Compound; Symmetry; Functional; Remark; Result
GaAl3As4; Cm; PBEsol; -; volume of the conventional unit cell (16 atoms) 365.9 Å³
HgIn2Se2; R-3m; PBEsol; doubtful: it relaxed to a cell whose proportions differ from the given one's by over 8%; "volume of the conventional unit cell (hexagonal axes, 15 atoms) 455.2 Å³; volume per atom 30.35 Å³"